1. tetragonal KO2 [I4/mmm]: AM05 unit-cell parameter a 3.926 Å, unit cell dimension c 6.679 Å; vs experiment: a = 5.704 Å (low-temperature, CaC2 type, larger face-centred tetragonal cell)